First-principles data

orthorhombic FrK4Br5 (francium potassium bromide) [#71] was studied in r2SCAN+D3(BJ), where its lowest optical phonon at the zone centre (negative if imaginary) equals 20.76 cm⁻¹, its mean electronic relative permittivity equals 2.502 and its long-wavelength refractive index (mean over directions) equals 1.582.
Within r²SCAN, CaIrRhO6 [P312] is found to have a lowest optical phonon at the zone centre (negative if imaginary) of -194.4 cm⁻¹.
rhombohedral Ag-Pd compound Ag5Pd [#155] (lattice parameters set to Ag5In values) was studied in r²SCAN, where its lowest optical phonon at the zone centre (negative if imaginary) equals 61.41 cm⁻¹.
Within r2SCAN+D3(BJ), orthorhombic HRhS2 [#31] is found to have a lowest optical phonon at the zone centre (negative if imaginary) of 98.68 cm⁻¹.
Within r2SCAN+D3(BJ), orthorhombic CuSiO3 (copper metasilicate) [#51] (biaxial ε_∥ = +1%, (001) plane) (remark: not the ground state; doubtful) is found to have a lowest optical phonon at the zone centre (negative if imaginary) of 43.74 cm⁻¹.
Ba2LaBiO6 [C2/m] (-1.5% uniaxial strain along [010]) was studied in HSE12, where its lowest optical phonon at the zone centre (negative if imaginary) equals 48.32 cm⁻¹.
Within GGA-PBEsol, orthorhombic ordered In0.5Ga0.5P [#65] (at 1.5 GPa) is found to have a lowest optical phonon at the zone centre (negative if imaginary) of 10.49 cm⁻¹.
cubic Ti3GaB (titanium gallium boride) [#221] was studied in DFT-LDA, where its lowest optical phonon at the zone centre (negative if imaginary) equals 152.9 cm⁻¹.
Hg3ZnS3Se [P3m1] (on the lattice of Cd3ZnS3Se) was studied in r²SCAN, where its lowest optical phonon at the zone centre (negative if imaginary) equals 10.86 cm⁻¹.
orthorhombic Lu3NbO7 (lutetium niobium oxide) [#63] (lattice parameters set to La3NbO7 values) was studied in r²SCAN, where its lowest optical phonon at the zone centre (negative if imaginary) equals -127.9 cm⁻¹, its mean electronic relative permittivity equals 4.549 and its long-wavelength refractive index (mean over directions) equals 2.133.
Within PET-MAD-S 1.6 (machine-learned potential), Zn2Si [Fm-3m] (+2% biaxial strain in the (001) plane, other dimensions held) is found to have a lowest optical phonon at the zone centre (negative if imaginary) of 118.1 cm⁻¹.
Within r²SCAN, MgZr3 [I4/mmm] is found to have a lowest optical phonon at the zone centre (negative if imaginary) of 104.8 cm⁻¹, a resistivity from phonons at 300 K (in the basal plane) of 67.72 μΩ cm, a resistivity from phonons at 300 K (along c) of 66.61 μΩ cm, an electron-phonon coupling constant λ of 0.296 and an electrons' mean free path at 300 K of 4.479 nm.